{"compound": "Y3NiPt2Zn3", "space_group": "P-62m", "method": "DFT-r2SCAN", "CIELAB lightness L*": 78, "color coordinate a*": -7, "b*": 2, "chroma C*": 7}
{"compound": "hexagonal Y3Mg3AuZn2", "space_group": "P-62m", "method": "DFT-r2SCAN", "CIELAB lightness L*": 85, "color coordinate a*": -3, "b*": 12, "chroma C*": 12}
{"compound": "rhombohedral La6CoRu", "space_group": "R-3", "method": "DFT-r2SCAN", "CIELAB lightness L*": 80, "color coordinate a*": 1, "b*": 1, "chroma C*": 1}
{"compound": "ZrMn6Ge6", "space_group": "P6/mmm", "method": "DFT-r2SCAN", "CIELAB lightness L*": 76, "color coordinate a*": 4, "b*": 1, "chroma C*": 4}
{"compound": "rhombohedral Nb6Zn7", "space_group": "R-3m", "method": "DFT-r2SCAN", "CIELAB lightness L*": 80, "color coordinate a*": 0.00, "b*": 5, "chroma C*": 5}
{"compound": "cubic Mn3Sn", "space_group": "Pm-3n", "method": "DFT-r2SCAN", "CIELAB lightness L*": 78, "color coordinate a*": 1, "b*": 7, "chroma C*": 7}
{"compound": "orthorhombic Ba2Pd8P", "space_group": "Amm2", "method": "DFT-r2SCAN", "CIELAB lightness L*": 78, "color coordinate a*": -1, "b*": 2, "chroma C*": 2}
{"compound": "Y3Mg4Au4", "space_group": "Immm", "method": "DFT-r2SCAN", "CIELAB lightness L*": 84, "color coordinate a*": -3, "b*": 3, "chroma C*": 4}
{"compound": "orthorhombic HfPtZn2", "space_group": "Cmcm", "method": "DFT-r2SCAN", "CIELAB lightness L*": 80, "color coordinate a*": 3, "b*": 7, "chroma C*": 7}
{"compound": "Sr2Rh4InGa3", "space_group": "P-4m2", "method": "DFT-r2SCAN", "CIELAB lightness L*": 81, "color coordinate a*": -1, "b*": 5, "chroma C*": 5}
{"compound": "orthorhombic Pd3AgS", "space_group": "Pma2", "method": "DFT-r2SCAN", "CIELAB lightness L*": 71, "color coordinate a*": 2, "b*": 2, "chroma C*": 3}
{"compound": "monoclinic Sc3AsTe2", "space_group": "C2/m", "method": "DFT-r2SCAN", "CIELAB lightness L*": 60, "color coordinate a*": -1, "b*": -3, "chroma C*": 3}
{"compound": "trigonal Pt3Rh2Se10", "space_group": "P-3m1", "method": "r2SCAN+rVV10", "CIELAB lightness L*": 75, "color coordinate a*": 4, "b*": -2, "chroma C*": 4}
{"compound": "tetragonal Ti3CrCo2", "space_group": "P4/mmm", "method": "DFT-r2SCAN", "CIELAB lightness L*": 77, "color coordinate a*": -1, "b*": -4, "chroma C*": 4}
{"compound": "monoclinic TiTeSe", "space_group": "P2/m", "method": "r2SCAN+rVV10", "CIELAB lightness L*": 66, "color coordinate a*": 4, "b*": 2, "chroma C*": 5}
{"compound": "Ti6CuSe2", "space_group": "P-62m", "method": "DFT-r2SCAN", "CIELAB lightness L*": 79, "color coordinate a*": 1, "b*": 4, "chroma C*": 4}
{"compound": "monoclinic La8PdZn2", "space_group": "C2/m", "method": "DFT-r2SCAN", "CIELAB lightness L*": 86, "color coordinate a*": -2, "b*": 4, "chroma C*": 4}
{"compound": "tetragonal Ca2Zn4GeSi3", "space_group": "P-4m2", "method": "DFT-r2SCAN", "CIELAB lightness L*": 75, "color coordinate a*": 1, "b*": -7, "chroma C*": 7}
{"compound": "rhombohedral Y8CAs3Te3", "space_group": "R-3m", "method": "r2SCAN+rVV10", "CIELAB lightness L*": 59, "color coordinate a*": -6, "b*": -5, "chroma C*": 8}
{"compound": "BaSr2SiO", "space_group": "P4/mmm", "method": "r2SCAN+rVV10", "CIELAB lightness L*": 67, "color coordinate a*": 0.00, "b*": -1, "chroma C*": 1}
{"compound": "tetragonal YCo2As2", "space_group": "I4/mmm", "method": "DFT-r2SCAN", "CIELAB lightness L*": 73, "color coordinate a*": 0.00, "b*": 2, "chroma C*": 2}
{"compound": "tetragonal Hf10NiSnSb4", "space_group": "I422", "method": "DFT-r2SCAN", "CIELAB lightness L*": 74, "color coordinate a*": 2, "b*": 7, "chroma C*": 8}
{"compound": "orthorhombic Sc3HfSb4", "space_group": "Cmmm", "method": "r2SCAN+rVV10", "CIELAB lightness L*": 72, "color coordinate a*": -2, "b*": 2, "chroma C*": 3}
{"compound": "tetragonal CaHfRh4Si4", "space_group": "P4/mmm", "method": "DFT-r2SCAN", "CIELAB lightness L*": 78, "color coordinate a*": -3, "b*": 11, "chroma C*": 11}
{"compound": "hexagonal ZrNi5", "space_group": "P6/mmm", "method": "DFT-r2SCAN", "CIELAB lightness L*": 84, "color coordinate a*": 0.00, "b*": 5, "chroma C*": 5}
{"compound": "monoclinic MgAu2", "space_group": "C2/m", "method": "DFT-r2SCAN", "CIELAB lightness L*": 90, "color coordinate a*": -2, "b*": 3, "chroma C*": 3}
{"compound": "orthorhombic CaCu5Al7", "space_group": "Imm2", "method": "DFT-r2SCAN", "CIELAB lightness L*": 83, "color coordinate a*": 0.00, "b*": -3, "chroma C*": 3}
{"compound": "orthorhombic Ba3Au3Ga2", "space_group": "Cmcm", "method": "DFT-r2SCAN", "CIELAB lightness L*": 76, "color coordinate a*": 1, "b*": 6, "chroma C*": 6}
{"compound": "tetragonal WRhZn", "space_group": "P4/nmm", "method": "DFT-r2SCAN", "CIELAB lightness L*": 84, "color coordinate a*": -1, "b*": 4, "chroma C*": 4}
{"compound": "cubic NiPtZnIn", "space_group": "F-43m", "method": "DFT-r2SCAN", "CIELAB lightness L*": 76, "color coordinate a*": -9, "b*": 2, "chroma C*": 9}
{"compound": "EuGe2-type BaSi2", "method": "DFT-r2SCAN", "CIELAB lightness L*": 70, "color coordinate a*": 0.00, "b*": 1, "chroma C*": 1}
{"compound": "YPd2Au3", "space_group": "Imm2", "method": "DFT-r2SCAN", "CIELAB lightness L*": 81, "color coordinate a*": 2, "b*": 2, "chroma C*": 2}